Simulation summary

| Compound | Symmetry | System | Functional | Remark | Result |
|---|---|---|---|---|---|
| C$_{12}$H$_{22}$Cl$_2$CoN$_2$O$_{12}$ | P-1 | - | r²SCAN+U+rVV10 | - | VB effective density of states at room temperature 8.7e+20 cm⁻³; separation of the two highest valence bands in the VBM spin channel 0.01 eV; E$_{VBM}$ − E$_{VBM}$(opposite spin) 0.15 eV |
| V$_3$Ru | Immm | - | r²SCAN | - | λ at the reflectance dip 480 nm; dip reflectance 57 % |
| ZrTaSi | I4/mmm | +4.5% shear strain between [001] and [100] | r²SCAN | - | lowest optical phonon frequency at Γ (imaginary shown as negative) 130.7 cm⁻¹ |
| RbAgBr$_2$ | P4/nmm | on the lattice of CsAgBr2 | r²SCAN | - | lowest optical phonon frequency at Γ (imaginary shown as negative) 24.11 cm⁻¹; average high-frequency dielectric constant 3.098; static refractive index n(0) averaged over directions 1.760; refractive index difference n$_e$ − n$_o$ -0.064 |
| monoclinic AlNbO$_4$ | C2/m | V$_{\mathrm{O}}$ defect, site 4i at 0.37 0 0.81, in the growth that favours it most | r²SCAN with HSE06 band edges | - | defect formation energy with E$_F$ halfway between the VBM and CBM -0.14 eV |
| NiVO(PO$_4$)$_2$ | Pnma | - | r²SCAN+U | - | net magnetic moment μ 0.00 Bohr magnetons per atom |
| BaAg2S2 | P-3m1 | S vacancy | r²SCAN with HSE06 band edges | further charges may be stable | (+2/0) charge transition level above the VBM 0.99 eV; (+2/0) charge transition level below the CBM 0.98 eV |
| RbKCd$_2$P$_2$ | P-3m1 | - | r²SCAN+rVV10 | without LO-TO splitting | highest-frequency Γ mode without LO–TO splitting 277 cm⁻¹ |
| RbGd$_2$AgS$_4$ | Cmcm | - | r²SCAN+rVV10 | - | Rb 4p PDOS per atom integrated over occupied states 6.0; band center ε_4p − E$_{VBM}$ of occupied Rb states -10.18 eV; Ag 4d PDOS per atom integrated over occupied states 9.7; band center ε_4d − E$_{VBM}$ of occupied Ag states -3.74 eV; Gd 5d PDOS per atom integrated over occupied states 1.8; Gd 4f PDOS per atom integrated over occupied states 7.1 |
| glassy germanium-antimony-selenium (5 at.% Ge, 7 at.% Sb and 88 at.% Se) | - | - | r²SCAN+rVV10 | a learned potential made the glass | mass per unit volume 4.390 g/cm^3; Young's modulus (Y) 13.484 GPa; ⟨CN⟩ 2.196; average nearest-neighbor bond length 2.420 Å; ΔE$_{form}$ 0.010 eV atom⁻¹ |
| TiVO$_4$ | I4$_1$md | - | r²SCAN+U | - | bandgap pressure coefficient α$_P$ -6.3 meV/GPa; calculated band gap volume deformation potential 1.56 eV; calculated volume deformation potential of the minimum direct band gap 1.56 eV; d ln μ/d ln V of the magnetic moment μ 0.61; bulk modulus under hydrostatic loading 248 GPa |
| CsLi$_2$Br$_3$ | Pbcn | - | r²SCAN+rVV10 | - | shortest Li–Br distance 2.45 Å; shortest Cs–Br distance 3.72 Å |
| Ca4IrCu | C2/c | - | r²SCAN | - | DOS at E$_F$ with SOC 0.53 per eV per atom; cohesive energy per atom with spin-orbit coupling (SOC) 3.30 eV atom⁻¹ |
| MgInVS$_4$ | Imma | - | r²SCAN | - | Bader volume averaged over Mg sites 6.6 Å³; Bader volume averaged over In sites 14.7 Å³; Bader volume averaged over V sites 10.1 Å³; Bader volume averaged over S sites 28.7 Å³ |
| PdCu4Zn5 | P4/mmm | - | r²SCAN | - | calculated band gap 0.00 eV |
| ordered In$_{0.25}$Ga$_{1.75}$O$_3$ | P-1 | V$_{\mathrm{O}}$ defect, site 2i at 0.06 0.27 0.04, in the growth that favours it most | r²SCAN with HSE06 band edges | further charges may be stable | defect formation energy with E$_F$ halfway between the VBM and CBM 0.15 eV |